| crystal | functional | remark | result |
|---|---|---|---|
| non-crystalline Se$_{0.8}$As$_{0.2}$ | r2SCAN+rVV10 | a learned potential made the glass | harmonic lattice specific heat C$_{V}$ at 100 K 0.228 J/(g K); harmonic lattice specific heat C$_{V}$ at 150 K 0.268 J/(g K); harmonic lattice specific heat C$_{V}$ at 200 K 0.288 J/(g K); harmonic lattice specific heat C$_{V}$ at 250 K 0.298 J/(g K); harmonic lattice specific heat C$_{V}$ at 300 K 0.304 J/(g K); harmonic lattice specific heat C$_{V}$ at 400 K 0.310 J/(g K) |
| non-crystalline S$_{79}$Sb$_{21}$ | r2SCAN+rVV10 | a learned potential made the glass | harmonic lattice specific heat C$_{V}$ at 100 K 0.281 J/(g K); harmonic lattice specific heat C$_{V}$ at 150 K 0.354 J/(g K); harmonic lattice specific heat C$_{V}$ at 200 K 0.397 J/(g K); harmonic lattice specific heat C$_{V}$ at 250 K 0.424 J/(g K); harmonic lattice specific heat C$_{V}$ at 300 K 0.442 J/(g K); harmonic lattice specific heat C$_{V}$ at 400 K 0.461 J/(g K) |
| non-crystalline Sn$_{0.54}$Ga$_{0.23}$In$_{0.14}$Zn$_{0.09}$O$_{1.725}$ | r2SCAN+rVV10 | a learned potential made the glass | harmonic lattice specific heat C$_{V}$ at 100 K 0.168 J/(g K); harmonic lattice specific heat C$_{V}$ at 150 K 0.250 J/(g K); harmonic lattice specific heat C$_{V}$ at 200 K 0.314 J/(g K); harmonic lattice specific heat C$_{V}$ at 250 K 0.362 J/(g K); harmonic lattice specific heat C$_{V}$ at 300 K 0.397 J/(g K); harmonic lattice specific heat C$_{V}$ at 400 K 0.443 J/(g K) |
| non-crystalline Ti$_{0.85}$La$_{0.1}$Zr$_{0.05}$O$_{1.95}$ | r2SCAN+rVV10 | a learned potential made the glass | harmonic lattice specific heat C$_{V}$ at 100 K 0.218 J/(g K); harmonic lattice specific heat C$_{V}$ at 150 K 0.353 J/(g K); harmonic lattice specific heat C$_{V}$ at 200 K 0.460 J/(g K); harmonic lattice specific heat C$_{V}$ at 250 K 0.541 J/(g K); harmonic lattice specific heat C$_{V}$ at 300 K 0.600 J/(g K); harmonic lattice specific heat C$_{V}$ at 400 K 0.676 J/(g K) |
| non-crystalline Si–C–N–H (24 at.% Si, 31 at.% C, 28 at.% N and 17 at.% H, density 2.138 g/cm³) | r2SCAN+rVV10 | a learned potential made the glass | harmonic lattice specific heat C$_{V}$ at 100 K 0.214 J/(g K); harmonic lattice specific heat C$_{V}$ at 150 K 0.388 J/(g K); harmonic lattice specific heat C$_{V}$ at 200 K 0.552 J/(g K); harmonic lattice specific heat C$_{V}$ at 250 K 0.699 J/(g K); harmonic lattice specific heat C$_{V}$ at 300 K 0.828 J/(g K); harmonic lattice specific heat C$_{V}$ at 400 K 1.03 J/(g K) |
| amorphous Ge28Se37S35 | r2SCAN+rVV10 | a learned potential made the glass | harmonic lattice specific heat C$_{V}$ at 500 K 0.396 J/(g K); harmonic lattice specific heat C$_{V}$ at 600 K 0.400 J/(g K) |
| a-Co$_{0.8}$Nb$_{0.2}$ | r2SCAN meta-GGA | a learned potential made the glass | harmonic lattice specific heat C$_{V}$ at 100 K 0.219 J/(g K); harmonic lattice specific heat C$_{V}$ at 150 K 0.289 J/(g K); harmonic lattice specific heat C$_{V}$ at 200 K 0.324 J/(g K); harmonic lattice specific heat C$_{V}$ at 250 K 0.342 J/(g K); harmonic lattice specific heat C$_{V}$ at 300 K 0.353 J/(g K); harmonic lattice specific heat C$_{V}$ at 400 K 0.364 J/(g K) |
| non-crystalline AlSiZrHfO$_{x}$N$_{y}$ (Al:Si:Zr:Hf = 50:24:14:12, O:N = 91:9) | r2SCAN+rVV10 | a learned potential made the glass | harmonic lattice specific heat C$_{V}$ at 500 K 0.688 J/(g K); harmonic lattice specific heat C$_{V}$ at 600 K 0.723 J/(g K) |
| non-crystalline Ta$_{0.55}$Si$_{0.45}$O$_{2.275}$ | r2SCAN+rVV10 | a learned potential made the glass | harmonic lattice specific heat C$_{V}$ at 100 K 0.152 J/(g K); harmonic lattice specific heat C$_{V}$ at 150 K 0.226 J/(g K); harmonic lattice specific heat C$_{V}$ at 200 K 0.285 J/(g K); harmonic lattice specific heat C$_{V}$ at 250 K 0.333 J/(g K); harmonic lattice specific heat C$_{V}$ at 300 K 0.371 J/(g K); harmonic lattice specific heat C$_{V}$ at 400 K 0.425 J/(g K) |
| non-crystalline S$_{56}$Sb$_{44}$ | r2SCAN+rVV10 | a learned potential made the glass | harmonic lattice specific heat C$_{V}$ at 500 K 0.340 J/(g K); harmonic lattice specific heat C$_{V}$ at 600 K 0.342 J/(g K) |
| amorphous Ge75Nb18Bi7 oxide | r2SCAN+rVV10 | a learned potential made the glass; the cells have voids | harmonic lattice specific heat C$_{V}$ at 500 K 0.556 J/(g K); harmonic lattice specific heat C$_{V}$ at 600 K 0.579 J/(g K) |
| non-crystalline Ga$_{23}$Se$_{70}$Te$_{7}$ | r2SCAN+rVV10 | a learned potential made the glass | harmonic lattice specific heat C$_{V}$ at 100 K 0.218 J/(g K); harmonic lattice specific heat C$_{V}$ at 150 K 0.259 J/(g K); harmonic lattice specific heat C$_{V}$ at 200 K 0.279 J/(g K); harmonic lattice specific heat C$_{V}$ at 250 K 0.290 J/(g K); harmonic lattice specific heat C$_{V}$ at 300 K 0.296 J/(g K); harmonic lattice specific heat C$_{V}$ at 400 K 0.302 J/(g K) |